Ru2CrSb in Fm-3m; r2SCAN meta-GGA; electronic density of states N(E_F) with SO coupling: 0.77 per eV per atom
Mg₂Ir₂P in P4/mbm; r2SCAN meta-GGA; electronic density of states N(E_F) with SO coupling: 0.50 per eV per atom; atomization energy per atom with SOC: 4.39 eV atom⁻¹
Pt₅Al₃ in Cmmm; r2SCAN meta-GGA; electronic density of states N(E_F) with SO coupling: 0.32 per eV per atom; atomization energy per atom with SOC: 5.48 eV atom⁻¹
Y₅Sc₃Sb₈ in R3̄m; r²SCAN+rVV10; electronic density of states N(E_F) with SO coupling: 0.13 per eV per atom
Ag₄AuIn in Cmmm; r2SCAN meta-GGA; electronic density of states N(E_F) with SO coupling: 0.28 per eV per atom
Ni₁₄PdPt in Amm2; r2SCAN meta-GGA; electronic density of states N(E_F) with SO coupling: 0.92 per eV per atom
Hf₂Pt₃Au in P4mm; r2SCAN meta-GGA; electronic density of states N(E_F) with SO coupling: 0.28 per eV per atom
KAu₄In₂ in I4/mcm; r2SCAN meta-GGA; electronic density of states N(E_F) with SO coupling: 0.25 per eV per atom
Ca₂Cu₅Au₁₂ in R3̄m; r2SCAN meta-GGA; electronic density of states N(E_F) with SO coupling: 0.30 per eV per atom
AuZn2Sn in Cm; r2SCAN meta-GGA; electronic density of states N(E_F) with SO coupling: 0.32 per eV per atom
Pd₂AgAu in I4/mmm; r2SCAN meta-GGA; electronic density of states N(E_F) with SO coupling: 0.45 per eV per atom
Y2Pt2In3 in C2/m; r2SCAN meta-GGA; electronic density of states N(E_F) with SO coupling: 0.71 per eV per atom
La₃Mg₃PtIn₂ in P6̄2m; r2SCAN meta-GGA; electronic density of states N(E_F) with SO coupling: 0.95 per eV per atom
MnAgAuGa in P4̄m2; r2SCAN meta-GGA; electronic density of states N(E_F) with SO coupling: 0.24 per eV per atom
PtAsSe₄ in C2/m; r²SCAN+rVV10; electronic density of states N(E_F) with SO coupling: 0.43 per eV per atom
ThScZn₂Ga₂ in P3̄m1; r2SCAN meta-GGA; electronic density of states N(E_F) with SO coupling: 0.44 per eV per atom
SrGa₂Sn₂ in I4/mmm; r2SCAN meta-GGA; electronic density of states N(E_F) with SO coupling: 0.32 per eV per atom
ScHfIrGa in P4mm; r2SCAN meta-GGA; electronic density of states N(E_F) with SO coupling: 0.48 per eV per atom
Ca₂Au₃Ge in Pmm2; r2SCAN meta-GGA; electronic density of states N(E_F) with SO coupling: 0.34 per eV per atom
Ca₂InBiAs in P2₁/m; r²SCAN+rVV10; electronic density of states N(E_F) with SO coupling: 0.16 per eV per atom
Ca₅Au₂Ge₂ in Cmce; r2SCAN meta-GGA; electronic density of states N(E_F) with SO coupling: 0.47 per eV per atom
Ba₄MgSb₃O₁₂ in Im3̄m; r2SCAN meta-GGA; electronic density of states N(E_F) with SO coupling: 0.08 per eV per atom
LaPdCuSn₂ in P4/nmm; r2SCAN meta-GGA; electronic density of states N(E_F) with SO coupling: 0.41 per eV per atom
Sc2Ir3Ge in R-3m; r2SCAN meta-GGA; electronic density of states N(E_F) with SO coupling: 0.65 per eV per atom
CoTeI in Pmmn; r²SCAN+rVV10; electronic density of states N(E_F) with SO coupling: 0.27 per eV per atom
BaPtBi₂ in Cmcm; r²SCAN+rVV10; electronic density of states N(E_F) with SO coupling: 0.36 per eV per atom
Ba6Pt3Sb in P21/m; r2SCAN meta-GGA; electronic density of states N(E_F) with SO coupling: 0.51 per eV per atom
Rh₅Sn₂Ge in Pbam; r2SCAN meta-GGA; electronic density of states N(E_F) with SO coupling: 0.81 per eV per atom
Nb₂Mn₃Pt₄ in C2/m; r2SCAN meta-GGA; electronic density of states N(E_F) with SO coupling: 0.55 per eV per atom; atomization energy per atom with SOC: 5.36 eV atom⁻¹
Ti₄PdPt in P4/mmm; r2SCAN meta-GGA; electronic density of states N(E_F) with SO coupling: 0.54 per eV per atom
Sc₃Pt₂Zn₃ in P6̄2m; r2SCAN meta-GGA; electronic density of states N(E_F) with SO coupling: 0.61 per eV per atom; atomization energy per atom with SOC: 4.14 eV atom⁻¹
L21 CuAuZn₂; r2SCAN meta-GGA; electronic density of states N(E_F) with SO coupling: 0.24 per eV per atom